Simulation summary

- cubic perovskite RbVF₃: r2SCAN+U rms displacement along one axis at 0 K (Rb) 0.047 Å, rms displacement along one axis at 0 K (V) 0.040 Å, rms displacement along one axis at 0 K (F) 0.066 Å
- ZnTe6O13 (space group R-3): r2SCAN meta-GGA rms displacement along one axis at 0 K (Zn) 0.045 Å, rms displacement along one axis at 0 K (Te) 0.035 Å, rms displacement along one axis at 0 K (O) 0.062 Å
- hexagonal CdO (space group #186): r2SCAN meta-GGA rms displacement along one axis at 0 K (Cd) 0.044 Å, rms displacement along one axis at 0 K (O) 0.060 Å
- In4Sn3O12 (space group P1): r2SCAN meta-GGA rms displacement along one axis at 0 K (In) 0.033 Å, rms displacement along one axis at 0 K (Sn) 0.031 Å, rms displacement along one axis at 0 K (O) 0.055 Å
- rhombohedral ZnBeS₂ (space group #160): r2SCAN meta-GGA rms displacement along one axis at 0 K (Zn) 0.045 Å, rms displacement along one axis at 0 K (Be) 0.070 Å, rms displacement along one axis at 0 K (S) 0.048 Å
- orthorhombic VCoB₃ (space group #63): r2SCAN meta-GGA rms displacement along one axis at 0 K (V) 0.034 Å, rms displacement along one axis at 0 K (Co) 0.035 Å, rms displacement along one axis at 0 K (B) 0.051 Å
- monoclinic KNiAl₂(PO₄)₃·2H₂O (space group #15): r2SCAN+U rms displacement along one axis at 0 K (K) 0.078 Å, rms displacement along one axis at 0 K (Ni) 0.042 Å, rms displacement along one axis at 0 K (Al) 0.043 Å, rms displacement along one axis at 0 K (H) 0.139 Å, rms displacement along one axis at 0 K (P) 0.040 Å, rms displacement along one axis at 0 K (O) 0.060 Å
- trigonal Ce₂(CN₂)N₂ (space group #164): r2SCAN meta-GGA rms displacement along one axis at 0 K (Ce) 0.031 Å, rms displacement along one axis at 0 K (C) 0.060 Å, rms displacement along one axis at 0 K (N) 0.063 Å
- GeSi64 (space group P-43m): r2SCAN meta-GGA rms displacement along one axis at 0 K (Ge) 0.059 Å, rms displacement along one axis at 0 K (Si) 0.049 Å
- monoclinic Ta₃SBr₇ (space group #8): r2SCAN+rVV10 rms displacement along one axis at 0 K (Ta) 0.030 Å, rms displacement along one axis at 0 K (S) 0.046 Å, rms displacement along one axis at 0 K (Br) 0.043 Å
- hexagonal LaNiP (space group #194): r2SCAN meta-GGA rms displacement along one axis at 0 K (La) 0.035 Å, rms displacement along one axis at 0 K (Ni) 0.045 Å, rms displacement along one axis at 0 K (P) 0.049 Å
- chalcopyrite ZnSiAs₂: r2SCAN meta-GGA rms displacement along one axis at 0 K (Zn) 0.047 Å, rms displacement along one axis at 0 K (Si) 0.048 Å, rms displacement along one axis at 0 K (As) 0.040 Å
- monoclinic KLaSiSe₄ (space group #4): r2SCAN+rVV10 rms displacement along one axis at 0 K (K) 0.071 Å, rms displacement along one axis at 0 K (La) 0.040 Å, rms displacement along one axis at 0 K (Si) 0.050 Å, rms displacement along one axis at 0 K (Se) 0.048 Å
- 6H-Ba₃YRu₂O₉: r2SCAN meta-GGA rms displacement along one axis at 0 K (Ba) 0.039 Å, rms displacement along one axis at 0 K (Y) 0.033 Å, rms displacement along one axis at 0 K (Ru) 0.030 Å, rms displacement along one axis at 0 K (O) 0.062 Å
- Dy2Fe2Si2C (space group C2/m): r2SCAN meta-GGA rms displacement along one axis at 0 K (Dy) 0.031 Å, rms displacement along one axis at 0 K (Fe) 0.038 Å, rms displacement along one axis at 0 K (Si) 0.048 Å, rms displacement along one axis at 0 K (C) 0.055 Å
- BiCoO(AsO4) (space group P-1): r2SCAN+U rms displacement along one axis at 0 K (Bi) 0.032 Å, rms displacement along one axis at 0 K (Co) 0.043 Å, rms displacement along one axis at 0 K (As) 0.036 Å, rms displacement along one axis at 0 K (O) 0.059 Å
- monoclinic Ga₂TeSe₂ (space group #9): r2SCAN+rVV10 rms displacement along one axis at 0 K (Ga) 0.046 Å, rms displacement along one axis at 0 K (Te) 0.040 Å, rms displacement along one axis at 0 K (Se) 0.047 Å
- orthorhombic La₂OS₂ (space group #36): r2SCAN meta-GGA rms displacement along one axis at 0 K (La) 0.035 Å, rms displacement along one axis at 0 K (O) 0.063 Å, rms displacement along one axis at 0 K (S) 0.053 Å
- orthorhombic Er(SeO₃)Cl (space group #62): r2SCAN meta-GGA rms displacement along one axis at 0 K (Er) 0.033 Å, rms displacement along one axis at 0 K (Se) 0.040 Å, rms displacement along one axis at 0 K (Cl) 0.064 Å, rms displacement along one axis at 0 K (O) 0.064 Å
- monoclinic SrInF₅ (space group #15): r2SCAN meta-GGA rms displacement along one axis at 0 K (Sr) 0.041 Å, rms displacement along one axis at 0 K (In) 0.036 Å, rms displacement along one axis at 0 K (F) 0.076 Å
- orthorhombic SrVO₃Cl (space group #62): r2SCAN meta-GGA rms displacement along one axis at 0 K (Sr) 0.045 Å, rms displacement along one axis at 0 K (V) 0.040 Å, rms displacement along one axis at 0 K (O) 0.061 Å, rms displacement along one axis at 0 K (Cl) 0.058 Å
- FeVSbO6 (space group P42nm): r2SCAN+U rms displacement along one axis at 0 K (Fe) 0.038 Å, rms displacement along one axis at 0 K (V) 0.037 Å, rms displacement along one axis at 0 K (Sb) 0.028 Å, rms displacement along one axis at 0 K (O) 0.052 Å
- ferroelectric NaNO₂: r2SCAN meta-GGA rms displacement along one axis at 0 K (Na) 0.070 Å, rms displacement along one axis at 0 K (N) 0.072 Å, rms displacement along one axis at 0 K (O) 0.077 Å
- hexagonal TbNiIn (space group #189): r2SCAN meta-GGA rms displacement along one axis at 0 K (Tb) 0.036 Å, rms displacement along one axis at 0 K (Ni) 0.048 Å, rms displacement along one axis at 0 K (In) 0.038 Å